Computed values

Within vdW-DF-cx, hexagonal HfB₂ is found to have a conventional cell volume of 29.25 Å³ and a number of formula units Z of 1.
Within DFT (r2SCAN), ScTcSi (space group Pnma) is found to have a conventional cell volume of 191.8 Å³, a number of formula units Z of 4 and a volume per atom of 15.98 Å³.